Q: What does r²SCAN give for orthorhombic La2Mg4PdAg (Amm2)?
A: The absorption of a small sphere in water (400 to 700 nm) is 22 μm²/μm³ and the absorption of a small sphere in water (700 to 1350 nm) is 4.7 μm²/μm³.

Q: What does HSE give for monoclinic MoAu5 (P2/m)?
A: The theoretical band gap is 0.00 eV.